First-principles data

With r2SCAN+D3(BJ), we obtain for an ultrathin sheet of Ca2HgBr6 (C2/m) (2 layers) a cleaving energy of 0.19 J/m².
Calculations on a sheet of PoSbBr (P3m1) (1 layer) with rVV10 yield a cleaving energy of 0.48 J/m².
With rVV10, we obtain for an ultrathin sheet of MgVI4 (P2/m) (1 layer) a cleaving energy of 0.28 J/m².
Calculations on an ultrathin sheet of Ta2Mo3S5Se5 (Cm) (1 layer) with r2SCAN+D3(BJ) yield a cleaving energy of 0.48 J/m².
With MACE-MPA-0+D3(BJ) (machine-learned potential), we obtain for an ultrathin sheet of Ga2SeS (R3m) (1 layer) a cleaving energy of 0.32 J/m².
With r2SCAN+D3(BJ), we obtain for an ultrathin sheet of LaHBr2 (P6_3/mmc) (3 layers) a cleaving energy of 0.22 J/m².
With HSE06+D3, we obtain for an ultrathin sheet of 16H polytype of cadmium iodide (P6_3mc) (3 layers) a cleaving energy of 0.14 J/m².
With rVV10, we obtain for an ultrathin sheet of Mn2GeI6 (P-31m) (2 layers) (remark: not the ground state) a cleaving energy of 0.30 J/m².
Calculations on a sheet of Sb2Se3 (P21/c) (1 layer) with rVV10 yield a cleaving energy of 0.44 J/m².
Calculations on an ultrathin sheet of InSnCrF6 (P3) (1 layer) with rev-vdW-DF2 yield a cleaving energy of 0.38 J/m².
Calculations on an ultrathin sheet of AsSeCl (P2_1/m) (2 layers) with r2SCAN+D3(BJ) yield a cleaving energy of 0.26 J/m².
Calculations on a sheet of ZrSn2S6 (P-31m) (1 layer) with HSE06+D3 yield a cleaving energy of 0.21 J/m².
Calculations on an ultrathin sheet of NaTaBr6 (C2/m) (2 layers) with HSE06+D3 yield a cleaving energy of 0.15 J/m².
With HSE06+D3, we obtain for a sheet of Sn4GeS5Se5 (Cm) (1 layer) a cleaving energy of 0.22 J/m².
With r2SCAN+D4, we obtain for an ultrathin sheet of Sb2S2Te (R-3m) (1 layer) a cleaving energy of 0.25 J/m².
Calculations on an ultrathin sheet of ScHCl (R-3m) (2 layers) with rVV10 yield a cleaving energy of 0.32 J/m².